Computed values

We ran r²SCAN on Cr₃Sc₂Si₄ (P4₁2₁2) and found that its largest local spin moment inside an integration sphere is 2.23 Bohr magnetons, its average spin splitting within 1 eV below the valence band maximum is 0.026 eV, its mean spin splitting ⟨ΔE_s⟩ of the empty bands (lowest 1 eV) is 0.027 eV and its largest transport spin polarization is 34 %. When a tetragonal Cu₂CdSiTe₄(103)/cubic Si(100) junction, fit 2 is calculated with r2SCAN+rVV10 with HSE06 band edges, the VBO (film relative to the substrate) is -0.279 eV and the CBO (film relative to the substrate) is -0.255 eV. We ran r²SCAN on Ca₃Ga₉Ru₂ (Immm) (remark: metallic, and in good metals electrons carry most of the heat) and found that its K/G is 1.64, its compressional wave velocity is 4.92 km s⁻¹, its transverse acoustic velocity is 2.85 km s⁻¹, its Debye sound velocity v_D is 3.16 km s⁻¹, its characteristic Debye temperature Θ is 359 K and its κ_ph,min is 0.86 W/mK. We ran r²SCAN on BaCa₂PdSr (P4/mmm) and found that its ρλ along the worst axis is 29.3 ×10⁻¹⁶ Ω m². We ran HSE06 + SOC on holes in Ta4Ir5Sb5 (I-4) and found that its (PF/τ)_max (300 K) is 14 ×10¹⁰ W/(m K² s), its (PF/τ)_max (600 K) is 25 ×10¹⁰ W/(m K² s) and its (PF/τ)_max (900 K) is 33 ×10¹⁰ W/(m K² s). When ordered Ba₀.₇₅Sr₀.₂₅F₂ (I4/mmm) is calculated with r²SCAN, the ΔH_f is -4.2 eV/atom. When Au₃Ba₆Cu (P2₁/m) is calculated with r²SCAN, the ΔH_f is -0.4 eV/atom. When Be₂CuPt₃ (P4/mmm) is calculated with r²SCAN, the shortest Pt–Be bond length is 2.39 angstrom and the shortest Pt–Cu bond length is 2.66 angstrom. When CuSc₃Zn₂ (Cmmm) is calculated with r²SCAN, the plasma frequency ω_p is 4.67 eV, the Fermi velocity v_F (rms) is 4.56 ×10⁵ m/s, the ρ·λ is 10.6 ×10⁻¹⁶ Ω m², the lowest plasma frequency ω_p is 4.61 eV, the maximum plasma frequency is 4.74 eV and the ρλ product along the best axis is 10.4 ×10⁻¹⁶ Ω m². When AgMg(SeO3)2 (C2/m) is calculated with r²SCAN, the E_hull is 83 meV per atom, the cohesive energy per atom is 3.79 eV/atom and the calculated density is 4.38 g/cm³. When CoOsZr₂ (R3̄m) (+1.5% biaxial strain in the (110) plane) is calculated with HSE06 (remark: not the ground state), the cell volume per atom is 18 Å^3/atom. When an ordered Mg₀.₅Zn₀.₅Sc(110) slab (P4/mmm) (7.0 Å film) is calculated with HISS, the E_vac − E_F is 3.7 eV. We ran r2SCAN with HSE06 band edges on a vacant Mg site (Va_Mg) in Ge₃Mg₂O₈ (C2/m) and found that its ZPL (e⁻ capture at q = -1) is 2.89 eV, its E_rel (e⁻ capture at q = -1) is 1.22 eV, its mean energy of the phonons coupled to electron capture by a center of charge -1 is 72 meV, its Huang–Rhys factor (lower bound) for electron capture in the -1 charge state is 17.1, its configuration-coordinate crossing-point barrier for electron capture by the -1 charge state is 0.57 eV and its E_em (radiative e⁻ capture, initial charge -1) is 1.67 eV. We ran r2SCAN+rVV10 on NdTe₂ (P4/nmm) and found that its CIE L* is 59, its a* is 4, its CIELAB b* is -13 and its CIE 1976 a,b chroma is 14. When BPS₄ (P222) is calculated with r2SCAN+rVV10, the effective mass of electrons along the crystallographic b axis is 1.6 m_0, the conduction-band effective mass along a is 4.1 m_0 and the electron effective mass along c is 7.0 m_0. When Ba₃In₂Rh₄ (C2/m) is calculated with r²SCAN, the imaginary part of the dielectric constant due to interband transitions at 0.5 eV is 45, the imaginary part of the dielectric constant due to interband transitions at 0.75 eV is 34, the imaginary part of the dielectric constant due to interband transitions at 1 eV is 27, the imaginary part of the dielectric constant due to interband transitions at 1.25 eV is 21, the imaginary part of the dielectric constant due to interband transitions at 1.5 eV is 21 and the imaginary part of the dielectric constant due to interband transitions at 2 eV is 15. We ran r2SCAN shifted to the HSE06 gap on Cr₃MnNa₃Se₈ (R3̄m) and found that its calculated optical absorption onset relative to E_g is 0.73 eV, its energy at which direct absorption first reaches 10 per micrometre is 1.42 eV, its α at 589 nm (direct transitions only) is 19 per μm and its limiting efficiency of a 0.5-micrometre-thick solar cell based on the direct absorption spectrum is 0.1 %. When AgLa₆Si₂ (Immm) is calculated with r²SCAN, the La 5d projected DOS at the Fermi level (states/eV per La atom) is 1.07, the La 4f projected DOS at the Fermi level (states/eV per La atom) is 0.091, the Ag 4d projected DOS at the Fermi level (states/eV per Ag atom) is 0.10 and the Si 3p projected DOS at the Fermi level (states/eV per Si atom) is 0.22. We ran rVV10 on 1T-PtS₂ (+3% biaxial strain in the (10-10) plane, other dimensions held) and found that its m_e* is 0.28 m_0. We ran r²SCAN on Al₅CoSc (P4/mmm) and found that its maximum phonon frequency is 398 cm⁻¹, its arithmetic mean of the phonon frequencies is 260 cm⁻¹, its Θ_D from the first moment of the phonon DOS is 499 K, its largest phonon band gap is 0 cm⁻¹, its vibrational energy at 0 K is 48.3 meV per atom and its specific isochoric heat capacity c_v at T = 298 K is 0.637 J/g·K. When CsErHgS₃ (Cmcm) is calculated with r2SCAN+rVV10, the density-of-states mass of conduction electrons is 0.39 m_0, the electron effective density of states (Nc) at 300 K is 6e+18 per cm³, the gap to the next-higher conduction band is 0.70 eV, the effective mass (holes) is 0.96 m_0, the valence band DOS mass is 1.6 m_0 and the effective density of states in the valence band at 300 K is 4.9e+19 per cm³. We ran r²SCAN on Ge₂HfO₈Ti (I4̄m2) and found that its mean Bader effective charge Q_B of Hf is 2.79 e, its mean Bader effective charge Q_B of Ti is 2.42 e, its mean Bader effective charge Q_B of Ge is 2.47 e and its mean Bader effective charge Q_B of O is -1.27 e. We ran PET-OMat-S (machine-learned potential) on As₄Ga₄SZn (R3m) and found that its cell volume per atom is 23 Å^3/atom. We ran r²SCAN on argyrodite BrLi₆O₅P (+1.5% biaxial strain in the (001) plane, other dimensions held) and found that its m_e* is 0.56 m_0.